DFT results

We ran HSE06 on RbCrTeO6 [P312] and found that its computed band gap Eg is 2.6 eV.
When LiPb2Br4Cl [C2/m] is calculated with r2SCAN+rVV10, the shortest Li–Br bond length is 2.67 Å, the shortest Pb–Br bond length is 3.00 Å and the shortest Pb–Cl bond length is 3.05 Å.
When Fe₂CoB₂ [#127] is calculated with r²SCAN, the enthalpy of formation is -0.2 eV per atom.
When Mn₂Pd₈Sn [#12] is calculated with r²SCAN, the logarithmic derivative of the magnetic moment with respect to volume is 0.33 and the B is 159 GPa.
We ran r²SCAN on KAgP2O6 [P21/c] and found that its K 3p orbital occupancy per atom is 6.0, its K 3p-band center vs. VBM (occupied states) is -11.97 eV, its Ag 4d orbital occupancy per atom is 9.9, its Ag 4d-band center vs. VBM (occupied states) is -0.91 eV, its P 3p orbital occupancy per atom is 1.1 and its P 3p-band center vs. VBM (occupied states) is -6.59 eV.
We ran r2SCAN+rVV10 on C13H10Br2N2O [C2/c] and found that its principal EFG component Vzz at the O site is -12.6 ×10²¹ V/m², its O quadrupolar asymmetry parameter ηQ is 0.82, its absolute value of the nuclear quadrupole coupling constant of oxygen is 7.81 MHz, its maximum oxygen nuclear quadrupole resonance (NQR) frequency is 2.13 MHz, its principal EFG component Vzz at the N site is -8.90 ×10²¹ V/m² and its N quadrupolar asymmetry parameter ηQ is 0.30.
When Y₂Cu₂GeSn [#156] is calculated with LDA, the enthalpy of formation is -0.7 eV per atom.
We ran Meep, on r2SCAN+rVV10 on As₃Se₄ [#12] and found that its WGP extinction ratio at 193 nm is 5.4 dB and its pass-axis transmittance of the wire grid at 193 nm is 19 %.
When Y₄AuCSb [#63] is calculated with r²SCAN, the imaginary part of the interband dielectric function at 0.5 eV is 27, the imaginary part of the interband dielectric function at 0.75 eV is 24, the imaginary part of the interband dielectric function at 1 eV is 24, the imaginary part of the interband dielectric function at 1.25 eV is 18, the imaginary part of the interband dielectric function at 1.5 eV is 13 and the imaginary part of the interband dielectric function at 2 eV is 12.
When NiCu₂ [#164] (+2.25% uniaxial strain along [11-20], other dimensions held) is calculated with OFR2, the average DOS within approximately ±0.2 eV of the Fermi level is 0.605 states/eV per atom, the Fermi velocity averaged over the Fermi surface is 4.702 10⁵ m/s, the E_strain is 4.948 meV/atom and the σ_uniaxial (tensile > 0) is 6.428 GPa.
We ran r2SCAN+rVV10 with HSE06 band edges on monolayer α-In₂Se₃ (tetrahedral In down) supported on Ti(0001) (remark: the sheet didn't stay whole; this method failed a lab check: a barrier's change between two contacts, against spectra) and found that its ΦBn is 0.795 eV and its ΦBp is 0.742 eV.
We ran r²SCAN on Au₃Sb₂ [#72] and found that its volume-normalized absorption cross section of a small nanosphere in water (400–700 nm) is 14 μm²/μm³ and its volume-normalized absorption cross section of a small nanosphere in water (700–1350 nm) is 3.4 μm²/μm³.